triclinic hafnium zirconium oxide Hf₃ZrO₈ (#1), Al substitutional on Hf, site 1a at 0 0 0 by r2SCAN with HSE06 band edges (remark: further charges may be stable) -> zero-phonon line (ZPL) for electron capture at q = 0 4.73 eV, Franck–Condon shift for electron capture at charge 0 1.34 eV, ⟨ħω⟩ (e⁻ capture, initial q = 0) 54 meV, lower limit of the Huang-Rhys parameter for electron capture at q = 0 24.8, classical CC-diagram barrier to nonradiative electron trapping by a defect of charge 0 2.15 eV, peak emission energy Eem for electron capture at charge 0 (if radiative) 3.39 eV
monoclinic CuZn₆Al₂ intermetallic (#12) by r2SCAN meta-GGA -> magnitude of e²qQ/h at the Al site 5.20 MHz, frequency of the uppermost Al NQR line 1.42 MHz
tetragonal manganese tantalum nitride MnTaN (#129), j: 0.38, double counting: following, bands: pbesol, kelvin: 600 by PBEsol+DMFT at 600 K with J = 0.38 eV -> percentage of magnetic-ion-derived states at the poorer edge of the DMFT gap Eg, reported as 0 if Eg is zero or set by a wide band 0.00 %
SrHg2CdF8 (I-4m2) by r2SCAN meta-GGA -> Vzz at the Sr nucleus -0.66 ×10²¹ V/m², EFG asymmetry parameter η at the Sr site 0.00, magnitude of e²qQ/h at the Sr site 4.87 MHz, frequency of the uppermost Sr NQR line 0.812 MHz, Vzz at the Cd nucleus 0.59 ×10²¹ V/m², EFG asymmetry parameter η at the Cd site 0.00
cubic potassium rubidium phosphide KRb₂P (#225) by optPBE-vdW -> calculated E_gap 0.4 eV
tetragonal PdCuIn₄ intermetallic (#97) by PET-OMat-S (machine-learned potential) -> cell volume per atom 21 A^3/atom
MgPdSn (P-62m) by r2SCAN meta-GGA -> NN Pd–Sn separation 2.74 angstrom, NN Mg–Pd separation 2.91 angstrom
monoclinic potassium niobium chloride K₂Nb₃Cl₉ (#12) by r2SCAN+rVV10 -> DOS effective mass md* of the conduction band 13 mₑ, effective density of states in the conduction band at 300 K 1.1e+21 cm⁻³, CB1–CB2 separation 0.00 eV, hole effective mass mh* 8.2 mₑ, density-of-states mass md* for holes 6.4 mₑ, valence-band effective DOS at 300 K 4.1e+20 cm⁻³
rhombohedral copper tin bromide Cu₂SnBr₆ (#148), at 4 GPa by vdW-DF2 -> lowest zone-centre optic mode frequency (negative when imaginary) 47.19 cm^-1
rhombohedral Sr₂Ag₆Ga₃ intermetallic (#167) by r2SCAN meta-GGA -> resistivity–mean free path product along the worst axis 35.0 ×10⁻¹⁶ Ω m²
tetragonal BaCaMg intermetallic (#129) by r2SCAN meta-GGA -> partial DOS of Ba 5d states at EF per eV and Ba atom 1.09, partial DOS of Ca 3d states at EF per eV and Ca atom 0.61
corundum (Al₂O₃), complex of a Si substitutional on Al and a C substitutional on Al by HSE06 hybrid DFT (remark: shallow levels aren't counted) -> maximum stable defect charge q 3 e
monoclinic YMg₃Ni intermetallic (#11) by r2SCAN meta-GGA -> CIE 1976 lightness 84, a* -1, b* (CIELAB color) 1, metric chroma C*ab 1
hexagonal Hf₄SnC₂P (#187), recoil-free γ-ray resonance absorption by tin-119 by r2SCAN meta-GGA -> tin isomer shift referenced to SnO₂ or CaSnO₃ 2.00 mm/s, quadrupolar splitting for Sn 2.54 mm/s, Vzz at the Sn nucleus -30.7 ×10²¹ V/m², EFG asymmetry parameter η at the Sn site 0.00
O3-type NaCrO₂, gap: own, wavelength: 589, thickness: 500 by r2SCAN+U -> calculated absorption onset offset E_onset − Eg 0.30 eV, calculated EP at the smallest direct gap 0.02 eV, 589 nm refractive index 2.14, Δn at 589 nm 0.222
tetragonal barium platinum selenide Ba₅PtSe₄ (#139), hole transport by r2SCAN + spin-orbit coupling (remark: The undoped crystal's own electrons and holes change the coefficient by 10 μV/K or more up to 10¹⁸ per cm³ at 900 K, and the second set's often at heavier doping and lower temperature too. Those values hang on the gap, and on giving electrons and holes the same relaxation time. r2SCAN usually makes a gap too narrow) -> highest power factor normalised by the relaxation time at 300 K 13 ×10¹⁰ W/(m K² s), highest power factor normalised by the relaxation time at 600 K 22 ×10¹⁰ W/(m K² s), highest power factor normalised by the relaxation time at 900 K 28 ×10¹⁰ W/(m K² s)